Computed values

We ran r2SCAN meta-GGA on CsNi(CN)₂Cl [I4/mmm] and found that its basal-plane hole effective mass is 12 m₀ and its hole effective mass along the c axis is 0.85 m₀.